Formula	Space group	System	Theory	Remark	Result
cubic perovskite CsMnF3	-	-	r²SCAN+U	-	stiffness coefficient c11 110 GPa; stiffness coefficient c12 47.2 GPa; stiffness coefficient c44 35.3 GPa
O9 Ti1 V3	Cc, no. 9	-	r²SCAN+U	-	E_above_hull 46 meV/atom; crystal density 2.85 g/cc
KCoIO6	P312	-	r²SCAN	-	abs(m_spin) on Co (SOC) 0.75 μ_B
Ag1 Ba1 Cr1 Te3	P21/m, no. 11	-	r²SCAN+rVV10	-	compression modulus 42 GPa
Al2 La1 Pt2	P4/nmm, no. 129	-	r²SCAN	-	resistivity × MFP, worst axis 34.8 ×10⁻¹⁶ Ω m²
pyrite-type MgSe2	Pa-3	Br on Se's site	r²SCAN with HSE06 band edges	-	zero-phonon transition energy for hole capture by the q = -1 defect 1.38 eV; relaxation energy for hole capture in charge state -1 0.42 eV; mean phonon energy of the q → q + 1 hole-capture transition with q = -1 25 meV; Huang–Rhys factor S (lower bound, hole capture, q = -1) 16.7; classical hole capture barrier (q = -1) 0.55 eV; emission peak energy for radiative hole capture in charge state -1 0.96 eV
Ir1 O8 Rh1 Sr2	P-1, no. 2	-	r²SCAN	-	largest sphere-integrated spin magnetic moment 0.82 μ_B
La5S6	C2/m	-	r²SCAN+rVV10	-	modulus of elasticity in shear 34.4 GPa; modulus of elasticity in tension 88.1 GPa; Poisson's ratio ν 0.28; crystal density 4.89 g/cc; bulk modulus 66.8 GPa; AU 1.7
Bi2 Co3 Se2	C2/m, no. 12	-	r²SCAN+rVV10	-	largest sphere-integrated spin magnetic moment 1.32 μ_B
Li3CuSe2	Ibam	-	r²SCAN	-	energy offset between the first and second valence bands 0.17 eV
K1 Te2 Y1	R-3m, no. 166	absolute temperature 300 K	r²SCAN+rVV10	-	upper cut-off frequency enclosing 50% of the integrated spectral thermal conductivity κ(ω) for 100 nm grains 61 cm^-1; upper cut-off frequency enclosing 90% of the integrated spectral thermal conductivity κ(ω) for 100 nm grains 118 cm^-1
Mn3Cr2V(PO4)6	P1	-	HSE	-	max. abs. magnetic moment per Mn atom (within atomic spheres) 4.10 μ_B; max. abs. magnetic moment per Cr atom (within atomic spheres) 2.53 μ_B; max. abs. magnetic moment per V atom (within atomic spheres) 0.80 μ_B
In3 La1 Mg1 Ni1	Pmma, no. 51	-	r²SCAN	-	real part ε1 of the complex permittivity for 633 nm light -7.9; imaginary dielectric function ε2(633 nm) 28
WRh2Al	P4/mmm	-	DFT-LDA	without LO-TO splitting	highest Γ-point phonon frequency 352 cm^-1
Ba1 Sn3 Sr1	Cmcm, no. 63	-	r²SCAN	-	resistivity × MFP, worst axis 104 ×10⁻¹⁶ Ω m²
Al3 Rh1 Tb2	R-3m, no. 166	(21-31) slab	r²SCAN	-	workfunction 3.38 eV